HSE06 + SOC predicts that n-type carriers in Pb₂ZrTiO₆ (PZT 50/50) (Cm, monoclinic) has an absolute Seebeck coefficient S(T = 600 K) at doping level N = 1e+18 cm⁻³ of -590 μV K⁻¹, an absolute Seebeck coefficient S(T = 600 K) at doping level N = 1e+19 cm⁻³ of -393 μV K⁻¹, an absolute Seebeck coefficient S(T = 600 K) at doping level N = 1e+20 cm⁻³ of -206 μV K⁻¹ and an absolute Seebeck coefficient S(T = 600 K) at doping level N = 1e+21 cm⁻³ of -73 μV K⁻¹. HSE06 + SOC predicts that holes in Li6UO6 (R-3m) has an absolute Seebeck coefficient S(T = 600 K) at doping level N = 1e+18 cm⁻³ of 732 μV K⁻¹, an absolute Seebeck coefficient S(T = 600 K) at doping level N = 1e+19 cm⁻³ of 534 μV K⁻¹, an absolute Seebeck coefficient S(T = 600 K) at doping level N = 1e+20 cm⁻³ of 339 μV K⁻¹ and an absolute Seebeck coefficient S(T = 600 K) at doping level N = 1e+21 cm⁻³ of 166 μV K⁻¹. r2SCAN + SOC gives electrons in Sr2Bi3 (Pnna) (remark: The undoped crystal's own electrons and holes change the coefficient by 10 μV/K or more up to 10²¹ per cm³ at 300 K, up to 10²¹ at 600 K and up to 10²¹ at 900 K, and the second set's often at heavier doping and lower temperature too. Those values hang on the overlap, and on giving electrons and holes the same relaxation time. r2SCAN can close a real gap. HSE06 gives these bands no gap) an absolute Seebeck coefficient S(T = 600 K) at doping level N = 1e+18 cm⁻³ of -14 μV K⁻¹, an absolute Seebeck coefficient S(T = 600 K) at doping level N = 1e+19 cm⁻³ of -14 μV K⁻¹, an absolute Seebeck coefficient S(T = 600 K) at doping level N = 1e+20 cm⁻³ of -14 μV K⁻¹ and an absolute Seebeck coefficient S(T = 600 K) at doping level N = 1e+21 cm⁻³ of -11 μV K⁻¹. r2SCAN + SOC predicts that n-type carriers in BaMg₂Ti₂O₇ (Imm2, orthorhombic) has an absolute Seebeck coefficient S(T = 600 K) at doping level N = 1e+18 cm⁻³ of -752 μV K⁻¹, an absolute Seebeck coefficient S(T = 600 K) at doping level N = 1e+19 cm⁻³ of -554 μV K⁻¹, an absolute Seebeck coefficient S(T = 600 K) at doping level N = 1e+20 cm⁻³ of -355 μV K⁻¹ and an absolute Seebeck coefficient S(T = 600 K) at doping level N = 1e+21 cm⁻³ of -158 μV K⁻¹. HSE06 + SOC gives n-type carriers in YAgSn (P6₃mc, hexagonal) an absolute Seebeck coefficient S(T = 600 K) at doping level N = 1e+18 cm⁻³ of -23 μV K⁻¹, an absolute Seebeck coefficient S(T = 600 K) at doping level N = 1e+19 cm⁻³ of -23 μV K⁻¹, an absolute Seebeck coefficient S(T = 600 K) at doping level N = 1e+20 cm⁻³ of -24 μV K⁻¹ and an absolute Seebeck coefficient S(T = 600 K) at doping level N = 1e+21 cm⁻³ of -26 μV K⁻¹. HSE06 + SOC gives p-type conduction in LaYCu₂O₂Te₂ (P4mm, tetragonal) an absolute Seebeck coefficient S(T = 600 K) at doping level N = 1e+18 cm⁻³ of 546 μV K⁻¹, an absolute Seebeck coefficient S(T = 600 K) at doping level N = 1e+19 cm⁻³ of 352 μV K⁻¹, an absolute Seebeck coefficient S(T = 600 K) at doping level N = 1e+20 cm⁻³ of 185 μV K⁻¹ and an absolute Seebeck coefficient S(T = 600 K) at doping level N = 1e+21 cm⁻³ of 80 μV K⁻¹. r2SCAN + SOC gives p-type conduction in BaO₂ (barium peroxide) (Cmce, orthorhombic) (remark: The holes are so heavy that they may hop rather than move in bands, which the calculation assumes) an absolute Seebeck coefficient S(T = 600 K) at doping level N = 1e+18 cm⁻³ of 766 μV K⁻¹, an absolute Seebeck coefficient S(T = 600 K) at doping level N = 1e+19 cm⁻³ of 568 μV K⁻¹, an absolute Seebeck coefficient S(T = 600 K) at doping level N = 1e+20 cm⁻³ of 369 μV K⁻¹ and an absolute Seebeck coefficient S(T = 600 K) at doping level N = 1e+21 cm⁻³ of 171 μV K⁻¹. r2SCAN + SOC predicts that holes in CaZrO3 (Cmcm) has an absolute Seebeck coefficient S(T = 600 K) at doping level N = 1e+18 cm⁻³ of 827 μV K⁻¹, an absolute Seebeck coefficient S(T = 600 K) at doping level N = 1e+19 cm⁻³ of 629 μV K⁻¹, an absolute Seebeck coefficient S(T = 600 K) at doping level N = 1e+20 cm⁻³ of 431 μV K⁻¹ and an absolute Seebeck coefficient S(T = 600 K) at doping level N = 1e+21 cm⁻³ of 242 μV K⁻¹. r2SCAN + SOC gives p-type conduction in La₂OTe₂ (Ibam, orthorhombic) (remark: The undoped crystal's own electrons and holes change the coefficient by 10 μV/K or more up to 10¹⁸ per cm³ at 600 K and up to 10¹⁹ at 900 K, and the second set's often at heavier doping and lower temperature too. Those values, of which some even have their sign reversed, hang on the gap, and on giving electrons and holes the same relaxation time. r2SCAN usually makes a gap too narrow. HSE06 gives these bands a gap of 0.59 eV) an absolute Seebeck coefficient S(T = 600 K) at doping level N = 1e+18 cm⁻³ of 249 μV K⁻¹, an absolute Seebeck coefficient S(T = 600 K) at doping level N = 1e+19 cm⁻³ of 300 μV K⁻¹, an absolute Seebeck coefficient S(T = 600 K) at doping level N = 1e+20 cm⁻³ of 138 μV K⁻¹ and an absolute Seebeck coefficient S(T = 600 K) at doping level N = 1e+21 cm⁻³ of 56 μV K⁻¹. HSE06 + SOC gives holes in CdZnTe2 (I-42d) an absolute Seebeck coefficient S(T = 600 K) at doping level N = 1e+18 cm⁻³ of 553 μV K⁻¹, an absolute Seebeck coefficient S(T = 600 K) at doping level N = 1e+19 cm⁻³ of 356 μV K⁻¹, an absolute Seebeck coefficient S(T = 600 K) at doping level N = 1e+20 cm⁻³ of 173 μV K⁻¹ and an absolute Seebeck coefficient S(T = 600 K) at doping level N = 1e+21 cm⁻³ of 58 μV K⁻¹. r2SCAN + SOC gives p-type conduction in beta-molybdenum disilicide (remark: The undoped crystal's own electrons and holes change the coefficient by 10 μV/K or more up to 10¹⁹ per cm³ at 300 K, up to 10²⁰ at 600 K and up to 10²⁰ at 900 K, and the second set's often at heavier doping and lower temperature too. Those values hang on the gap, and on giving electrons and holes the same relaxation time. HSE06 gives these bands a gap of 0.54 eV) an absolute Seebeck coefficient S(T = 600 K) at doping level N = 1e+18 cm⁻³ of 11 μV K⁻¹, an absolute Seebeck coefficient S(T = 600 K) at doping level N = 1e+19 cm⁻³ of 82 μV K⁻¹, an absolute Seebeck coefficient S(T = 600 K) at doping level N = 1e+20 cm⁻³ of 191 μV K⁻¹ and an absolute Seebeck coefficient S(T = 600 K) at doping level N = 1e+21 cm⁻³ of 80 μV K⁻¹. r2SCAN + SOC gives n-type carriers in BaPd(SO₄)₂ (C2/m, monoclinic) an absolute Seebeck coefficient S(T = 600 K) at doping level N = 1e+18 cm⁻³ of -766 μV K⁻¹, an absolute Seebeck coefficient S(T = 600 K) at doping level N = 1e+19 cm⁻³ of -568 μV K⁻¹, an absolute Seebeck coefficient S(T = 600 K) at doping level N = 1e+20 cm⁻³ of -368 μV K⁻¹ and an absolute Seebeck coefficient S(T = 600 K) at doping level N = 1e+21 cm⁻³ of -162 μV K⁻¹. HSE06 + SOC predicts that p-type conduction in PbSnTe₂ (P4/mmm, tetragonal) has an absolute Seebeck coefficient S(T = 600 K) at doping level N = 1e+18 cm⁻³ of 13 μV K⁻¹, an absolute Seebeck coefficient S(T = 600 K) at doping level N = 1e+19 cm⁻³ of 74 μV K⁻¹, an absolute Seebeck coefficient S(T = 600 K) at doping level N = 1e+20 cm⁻³ of 116 μV K⁻¹ and an absolute Seebeck coefficient S(T = 600 K) at doping level N = 1e+21 cm⁻³ of 75 μV K⁻¹. HSE06 + SOC predicts that n-type carriers in Pd₃P₂Se₆S₂ (P3̄m1, trigonal) has an absolute Seebeck coefficient S(T = 600 K) at doping level N = 1e+18 cm⁻³ of -551 μV K⁻¹, an absolute Seebeck coefficient S(T = 600 K) at doping level N = 1e+19 cm⁻³ of -354 μV K⁻¹, an absolute Seebeck coefficient S(T = 600 K) at doping level N = 1e+20 cm⁻³ of -171 μV K⁻¹ and an absolute Seebeck coefficient S(T = 600 K) at doping level N = 1e+21 cm⁻³ of -76 μV K⁻¹. HSE06 + SOC gives n-type carriers in pyrochlore-type Pd₂In₂O₇ an absolute Seebeck coefficient S(T = 600 K) at doping level N = 1e+18 cm⁻³ of -827 μV K⁻¹, an absolute Seebeck coefficient S(T = 600 K) at doping level N = 1e+19 cm⁻³ of -629 μV K⁻¹, an absolute Seebeck coefficient S(T = 600 K) at doping level N = 1e+20 cm⁻³ of -431 μV K⁻¹ and an absolute Seebeck coefficient S(T = 600 K) at doping level N = 1e+21 cm⁻³ of -238 μV K⁻¹. HSE06 + SOC gives p-type conduction in Ta₂PdSe₂S₄ (C2/m, monoclinic) an absolute Seebeck coefficient S(T = 600 K) at doping level N = 1e+18 cm⁻³ of -12 μV K⁻¹ and an absolute Seebeck coefficient S(T = 600 K) at doping level N = 1e+19 cm⁻³ of -11 μV K⁻¹.